According to DFT (r2SCAN), ordered RhGa<sub>0.5</sub>Al<sub>0.5</sub> in P4/mmm has a Rh 4d contribution to N(E<sub>F</sub>) in states per eV per Rh atom of 0.35, a Ga 4s contribution to N(E<sub>F</sub>) in states per eV per Ga atom of 0.007, a Ga 4p contribution to N(E<sub>F</sub>) in states per eV per Ga atom of 0.15 and an Al 3p contribution to N(E<sub>F</sub>) in states per eV per Al atom of 0.14.